* CO2 [C2]: GGA-PBEsol mean distance from C to its 4 nearest neighbours 1.393 Å